DFT results

r2SCAN gives ZnFeP₂O₇ [P1] (remark: without LO-TO splitting) a maximum zone-center phonon frequency (no LO-TO splitting) of 1115 1/cm.